First-principles data

| Compound | Symmetry | Method | Result |
|---|---|---|---|
| Sr2ZnN2(001)/BaAl2O4(0001) interface | - | r2SCAN+rVV10 with HSE06 band edges | valence offset (film less substrate) 3.16 eV; conduction offset (film less substrate) -0.86 eV |
| GaPtZr4 | I422 | r2SCAN | nearest neighbours (Pt–Ga) 2.71 Å; nearest neighbours (Zr–Pt) 2.87 Å |